When Li2PbGeSe2S2 in C2, No. 5 is calculated with HSE06, the theoretical least direct gap is 2.72 eV, the theoretical band gap with spin-orbit coupling is 1.83 eV and the theoretical least direct gap with spin-orbit coupling is 2.02 eV.
We ran r²SCAN+rVV10 on Sr2SnGeTe5 in Cmc21 and found that its states at the Fermi level is 0.12 per eV per atom.
We ran rVV10 on InGaSTe in P-3m1, No. 164 (-1.5% isotropic strain within the (0001) plane) and found that its energy relative to the unstrained cell is 2.865 meV/atom and its mean in-plane stress, positive in tension is -1.070 GPa.
When AgAlTe2 in Pmn21 is calculated with r²SCAN+rVV10, the mean electron effective mass is 0.17 electron masses.